* Zn5V4 (No. 139), Zn vacancy migration, path: the easiest that leads in all three directions: r2SCAN on a learned potential's paths energy barrier for 3D migration 0.53 eV
* barium nickel tetrafluoride (BaNiF4) (No. 36), Ba vacancy migration, ion charge: 2, path: the easiest that leads in all three directions: r2SCAN+U on a learned potential's paths energy barrier for 3D migration 3.56 eV